At the r2SCAN meta-GGA level, hexagonal SrPdP (space group P-6m2) shows a root-mean-square Fermi velocity of 6.83 10⁵ m/s and a ratio of the middle to the lowest plasma frequency of 10.2.
At the r2SCAN meta-GGA level, rhombohedral NaMo6Se6S2 (space group R-3) shows a root-mean-square Fermi velocity of 1.41 10⁵ m/s and a ratio of the highest to the lowest plasma frequency of 1.11.
According to r2SCAN meta-GGA, Y3Pd9B2 (space group P4/mmm) has a root-mean-square Fermi velocity of 3.12 10⁵ m/s and a ratio of the middle to the lowest plasma frequency of 1.6.
At the r2SCAN meta-GGA level, Zr3Mo3BP2 (space group P-62m) shows a root-mean-square Fermi velocity of 2.25 10⁵ m/s and a ratio of the highest to the lowest plasma frequency of 1.36.